Computed values

formula	space group	theory	remark	result
MgPbMn2Te4	R3m	PBEsol	not the ground state	unit-cell volume (hexagonal axes) 825.7 Å³; number of formula units Z 3
D019 Al3Y	P6_3/mmc	r²SCAN	-	unit-cell volume 156.6 Å³; number of formula units Z 2
In6Rh4Nb3Sc3	Amm2	MACE-MPA-0 (machine-learned potential)	-	unit-cell volume (32 atoms) 606.6 Å³
SeS2	R-3m	optPBE-vdW	-	unit-cell volume (hexagonal axes) 203.8 Å³; number of formula units Z 3
CoPdNi2	R3m	PBEsol	-	unit-cell volume (hexagonal axes, Z = 3) 139.5 Å³
Zr3CN2	P-3m1	r²SCAN	-	unit-cell volume 149.0 Å³; number of formula units Z 2
Ta4GeTe2	I4/mmm	PBE	-	unit-cell volume 298.6 Å³; number of atoms in the cell 14
ZnCd3STe3	R3m	Stillinger-Weber (force field)	-	unit-cell volume (hexagonal axes) 722.8 Å³; number of formula units Z 3
Al16Co3Hf4	P4/mmm	r²SCAN	-	unit-cell volume (Z = 1) 364.8 Å³
BaMgInGa3	P3m1	r²SCAN	-	unit-cell volume 147.6 Å³; number of atoms in the cell 6; volume per atom 24.60 Å³
Al7NSb6	I-4m2	HSE06	-	unit-cell volume (Z = 2) 712.7 Å³
beta-TeO3	-	LDA	-	unit-cell volume (hexagonal axes, Z = 6) 266.2 Å³
B5N2As3	Imm2	PBEsol	-	unit-cell volume (20 atoms) 201.8 Å³
TaSc4C4Br	R-3m	r²SCAN	-	unit-cell volume (hexagonal axes) 418.2 Å³; number of formula units Z 3
Au4Cr	C2/m	SevenNet-l3i5 (machine-learned potential)	-	unit-cell volume 175.3 Å³; number of atoms in the cell 10
zinc-blende MnN	F-43m	PBEsol	-	unit-cell volume (Z = 4) 74.24 Å³